Calculated properties

DFT-PBEsol predicts that Mg4MnRu3Al4 (Immm) has a cell volume V (Z = 2) of 436.9 Å³.
DFT-r2SCAN predicts that Gd2CCl (R-3m) has a unit cell volume (hexagonal axes) of 243.4 Å³ and a number of formula units Z of 3.
DFT-PBEsol predicts that tantalum niobium nitride (Ta5NbN6) (Pmm2) has a unit-cell volume (12 atoms) of 127.7 Å³.
r2SCAN+SOC predicts that LaAg4In2 intermetallic (I4/mmm) has a unit cell volume of 298.8 Å³, a number of atoms in the cell of 14 and a volume per atom of 21.34 Å³.
DFT-r2SCAN predicts that SnGeSe2 (Fd-3m) has a cell volume of 1574 Å³ and a number of atoms in the cell of 64.
DFT-PBEsol gives Ge5Si3 (P-4m2) a volume of the conventional unit cell of 173.4 Å³ and a number of formula units Z of 1.
DFT-r2SCAN predicts that Ti12Hf3In intermetallic (Imm2) has a unit cell volume (Z = 2) of 591.8 Å³.
DFT-r2SCAN gives copper niobium sulfide (CuNbS3) (Pnma) a unit cell volume of 399.8 Å³ and a number of formula units Z of 4.
r2SCAN+rVV10 predicts that CdMnAl4Se8 (P-4) has a conventional cell volume (Z = 1) of 351.5 Å³.
SevenNet-0 (machine-learned potential) gives SrAgIn intermetallic (Imm2) a volume of the unit cell of 340.2 Å³ and a number of formula units Z of 4.
DFT-PBEsol gives AgMgZn intermetallic (Cmcm) a unit cell volume of 418.1 Å³ and a number of atoms in the cell of 24.
PET-OMat-S+D3(BJ) (machine-learned potential) predicts that elpasolite Cs2NaUCl6 has a conventional cell volume of 1296 Å³ and a number of atoms in the cell of 40.
PET-OMat-S (machine-learned potential) gives hafnium manganese arsenide (Hf6MnAs2) (P-62m) a volume of the unit cell of 170.3 Å³ and a number of atoms in the cell of 9.
DFT-PBEsol gives CsCl-type FeAl a cell volume V of 23.03 Å³ and a number of atoms in the cell of 2.
r2SCAN+rVV10 gives La2MgScSiN5 (P-1) a volume of the unit cell (20 atoms) of 262.4 Å³.
r2SCANh predicts that Eu9MgB20O41S2 (P63/m) has a unit-cell volume of 1473 Å³, a number of formula units Z of 2 and a volume per atom of 10.09 Å³.